Calculated properties

* LiN3Zr2 [R-3m]: DFT (r2SCAN) ρ 5.57 g/cm^3, energy relative to competing phases 44 meV/atom
* CSiTa2V [Cmcm]: DFT (r2SCAN) magnetic moment per atom 0.00 Bohr magnetons per atom